* ZnO2 in Pa-3: DFT-r2SCAN bulk-to-shear modulus ratio 2.29, compressional wave velocity 6.82 km/s, shear sound velocity 3.58 km/s, v<sub>m</sub> 4.01 km/s, Debye temperature (Θ<sub>D</sub>) 561 K, minimum lattice thermal conductivity 1.7 W/(m K)
* Li<sub>4</sub>HoTm<sub>3</sub>S<sub>8</sub> in #166: r²SCAN shifted to the HSE06 gap static refractive index n(0) 2.32, optical dielectric constant 5.38, n(589 nm) 2.43, double refraction at long wavelengths 0.095, optical birefringence at 589 nm 0.117, Abbe value 16
* K2OsCOBr5 in Pnma: r²SCAN+rVV10 largest magnetic moment from the spin density integrated over an atomic sphere 0.42 μB, min E(other magnetic orders) − min E(altermagnetic orders) -3.3 meV per magnetic atom
* Sr<sub>2</sub>Cu(BO<sub>3</sub>)<sub>2</sub> in #12, absolute temperature 600 K: DFT-r2SCAN median group velocity of heat-carrying phonons along the direction of lowest thermal conductivity 1.6 km/s, median phonon lifetime (heat-carrying modes, minimum-κ direction) 1.1 ps
* CsK<sub>2</sub>Sn<sub>2</sub>Br<sub>7</sub> in #44: r²SCAN+rVV10 shifted to the HSE06 gap calculated absorption edge offset above E<sub>g</sub> 0.00 eV, photon energy hν at the 10 per micron onset of direct absorption 2.70 eV, direct absorption coefficient at 589 nm 0.00 per μm, η<sub>max</sub> of an ideal 0.5 μm thick solar cell (direct transitions only) 16.7 %
* Mo<sub>2</sub>VC<sub>2</sub> in #166: DFT-HSE06 volume per atom 10.8 Å3/atom
* La<sub>2</sub>PdO<sub>4</sub> in #130: DFT-r2SCAN rms vibrational amplitude of lanthanum along a single axis at T = 298 K 0.079 Å, rms vibrational amplitude of palladium along a single axis at T = 298 K 0.079 Å, rms vibrational amplitude of oxygen along a single axis at T = 298 K 0.092 Å
* alpha-PbO<sub>2</sub>, negative charge carriers (e⁻): r²SCAN+SOC (remark: The undoped crystal's own electrons and holes change the coefficient by 10 μV/K or more up to 10¹⁹ per cm³ at 300 K, up to 10¹⁹ at 600 K and up to 10²⁰ at 900 K, and the second set's often at heavier doping and lower temperature too. Those values hang on the overlap, and on giving electrons and holes the same relaxation time. r2SCAN can close a real gap) Seebeck coefficient α for a doping density of 1e+18/cm³ at 300 K -54 uV/K, Seebeck coefficient α for a doping density of 1e+19/cm³ at 300 K -59 uV/K, Seebeck coefficient α for a doping density of 1e+20/cm³ at 300 K -29 uV/K
* MnFeAl in P63/mmc, (10-12) surface: DFT-r2SCAN E<sub>surf</sub> 1.85 J m⁻²
* MnBeSe<sub>2</sub> in #122: DFT-HSE06 (remark: not the ground state) net magnetization 1.25 μ_B/atom
* CsPb(CO<sub>3</sub>)F in #187: r²SCAN shifted to the HSE06 gap refractive index perpendicular to the c axis at 589 nm 1.87, refractive index for 589 nm light polarised parallel to the c-axis 1.74
* SrAg<sub>4</sub>Ge<sub>2</sub> in #10: DFT-r2SCAN unit-cell edge length a 4.443 Å, lattice constant b 4.451 Å, lattice parameter c 7.544 Å
* NaYGe2Br8 in P-1: r²SCAN+rVV10 conduction-band density-of-states effective mass 1.7 m0, conduction band effective density of states N<sub>c</sub> at 300 K 5.7e+19 per cm³, energy difference between the first and second conduction bands 0.12 eV, effective mass of a hole (m*<sub>h</sub>) 1.2 m0, hole density-of-states effective mass 1.9 m0, valence band effective density of states N<sub>v</sub> at 300 K 6.5e+19 per cm³
* MgZn<sub>4</sub>O<sub>5</sub> in #156: DFT-HSE06 calculated band gap E<sub>g</sub> 2.75 eV [expt.: Zn0.8Mg0.2O (alloy, wurtzite, P63mc): optical gap 3.75 eV (film, 300 K, nominal composition, Mg fraction 0.1725 by EDX, Tauc plot of absorption)]
* Cu<sub>2</sub>MnO<sub>4</sub> in #141: r²SCAN+U hole effective mass m<sub>h</sub>* in the (001) plane 14 m0, effective hole mass along the crystallographic c axis 3.4 m0
* TiAg<sub>5</sub> in #189, at the lattice parameters of ScAg<sub>5</sub>: DFT-r2SCAN calculated band gap E<sub>g</sub> 0.00 eV